{"compound": "AlB3N4", "space_group": "Cm", "method": "rev-vdW-DF2", "volume of the conventional unit cell [Å³]": 137.3, "number of atoms in the cell": 16}
{"compound": "ordered GeS0.2Se0.4Te0.4", "space_group": "R3m, #160", "method": "PET-OMat-S (machine-learned potential)", "volume of the conventional unit cell (hexagonal axes, 30 atoms) [Å³]": 753.1}
{"compound": "Y6Rh2Al5GaGe4", "space_group": "Amm2", "method": "r2SCAN+D3(BJ)", "volume of the conventional unit cell [Å³]": 695.5, "number of atoms in the cell": 36}
{"compound": "Al1 F6 Fe1", "space_group": "R-3, #148", "method": "r2SCAN+U", "volume of the conventional unit cell (hexagonal axes) [Å³]": 279.4, "number of atoms in the cell": 24}
{"compound": "As4 Ge1 Sn2", "space_group": "P2_1/m, #11", "method": "PBEsol", "volume of the conventional unit cell (Z = 2) [Å³]": 414.7}
{"compound": "F6 Fe2 Ni1", "space_group": "C2/m, #12", "method": "r2SCAN+U", "volume of the conventional unit cell (18 atoms) [Å³]": 208.4}
{"compound": "CsPb3Bi", "space_group": "I4mm", "method": "r2SCAN", "volume of the conventional unit cell (10 atoms) [Å³]": 400.3}
{"compound": "Al6 Ir1 Rh1 W4", "space_group": "P-3m1, #164", "method": "PBEsol", "volume of the conventional unit cell (Z = 1) [Å³]": 171.0}
{"compound": "Hg1 Pb3 S2 Se1 Te1", "space_group": "I4mm, #107", "method": "PBEsol", "volume of the conventional unit cell (32 atoms) [Å³]": 885.4}
{"compound": "Ge1 Hf1 Pd1", "space_group": "F-43m, #216", "method": "PET-OMat-S (machine-learned potential)", "volume of the conventional unit cell [Å³]": 231.3, "number of atoms in the cell": 12}
{"compound": "Co8 Mn1 Y3", "space_group": "R3m, #160", "method": "r2SCAN", "volume of the conventional unit cell (hexagonal axes) [Å³]": 530.6, "number of atoms in the cell": 36}
{"compound": "Fe1 Mn1", "space_group": "Pm-3m, #221", "method": "PBEsol", "volume of the conventional unit cell [Å³]": 21.34, "number of formula units Z": 1, "volume per atom [Å³]": 10.67}